Computed values

1. Al2InMg9 in No. 123: r2SCAN meta-GGA DOS at E_F 0.40 per eV per atom